- amorphous Zr33Ti30Hf23Al14 oxide: r2SCAN+rVV10 (remark: a learned potential made the glass) harmonic heat capacity (100 K) 0.165 J/(g K), harmonic heat capacity (150 K) 0.262 J/(g K), harmonic heat capacity (200 K) 0.341 J/(g K), harmonic heat capacity (250 K) 0.401 J/(g K), harmonic heat capacity (300 K) 0.445 J/(g K), harmonic heat capacity (400 K) 0.502 J/(g K)